{"compound": "tetragonal Hf2Pt9Cd", "space_group": "P4/mmm", "system": "(001) surface", "method": "DFT (r2SCAN)", "adsorption energy of O by r2SCAN [eV]": 1.43, "adsorption energy of C by r2SCAN [eV]": 2.01, "adsorption energy of C less that of O by r2SCAN [eV]": 0.578}